DFT results

compound & space group & functional & directionally averaged hole effective mass (harmonic mean) [m0] \\
\hline
Sc$_2$CdS$_4$ & I-4 & DFT (PBEsol) & 2.434 \\